When RbPSe₂S in Immm, #71 (at 300 K) is calculated with r2SCAN+rVV10, the frequency below which phonons contribute 50% of κL in 100 nm grains is 34 cm⁻¹ and the frequency below which phonons contribute 90% of κL in 100 nm grains is 430 cm⁻¹.